formula & space group & theory & result \\
\hline
PtIn & P63/mmc & r2SCAN & ρλ along the worst axis 20.6 ×10⁻¹⁶ Ω m² \\
Y2Ir4Ga3Ge & P-4m2 & r2SCAN & ρλ along the worst axis 27.7 ×10⁻¹⁶ Ω m² \\
Au4Al2Sn & R-3m & r2SCAN & ρλ along the worst axis 26.4 ×10⁻¹⁶ Ω m² \\
orthorhombic Zn$_3$SiAs$_4$ & Pmn2$_1$ & r2SCAN & ρλ along the worst axis 28.5 ×10⁻¹⁶ Ω m² \\
hexagonal Y$_2$ZrIr$_3$ & P6$_3$/mmc & r2SCAN & ρλ along the worst axis 31.1 ×10⁻¹⁶ Ω m² \\
hexagonal Mg$_3$IrAl$_3$Ge$_2$ & P$\bar{6}$2m & r2SCAN & ρλ along the worst axis 13.4 ×10⁻¹⁶ Ω m² \\
Sc6NiAg2 & Amm2 & r2SCAN & ρλ along the worst axis 29.5 ×10⁻¹⁶ Ω m²; transport spin polarization 1 % \\
tetragonal La$_2$Ir$_4$ZnGe$_3$ & P$\bar{4}$m2 & r2SCAN & ρλ along the worst axis 21.1 ×10⁻¹⁶ Ω m² \\
tetragonal SrCo$_2$As$_2$ & I4/mmm & r2SCAN & ρλ along the worst axis 23.9 ×10⁻¹⁶ Ω m² \\
tetragonal MnIr$_4$CuGa$_2$ & P4/mmm & r2SCAN & ρλ along the worst axis 17.1 ×10⁻¹⁶ Ω m² \\
orthorhombic Ti$_6$Rh$_5$Cu & Immm & r2SCAN & ρλ along the worst axis 19.3 ×10⁻¹⁶ Ω m² \\
Ba3Pd2P3 & Cmcm & r2SCAN+rVV10 & ρλ along the worst axis 488 ×10⁻¹⁶ Ω m² \\